Calculated properties

VNi₂/CdS(0001̄) contact; r2SCAN; specific interfacial energy 0.59 J/m²
Ir on CdTe(001); r2SCAN; specific interfacial energy 1.48 J/m²
YSi/Si(111) contact, with segregated F; r2SCAN; specific interfacial energy -0.69 J/m²
MoIr/Ge(110) contact; r2SCAN; specific interfacial energy 0.76 J/m²
NbPtSi/AlGaAs₂(001) contact; r2SCAN; specific interfacial energy 1.42 J/m²
VPd₃/O-terminated diamond(100) contact; r2SCAN; specific interfacial energy -2.76 J/m²
PdCu on β-Ga2O3(100); r2SCAN; specific interfacial energy 1.92 J/m²
Ru2Si on H-terminated diamond(111); r2SCAN; specific interfacial energy 0.65 J/m²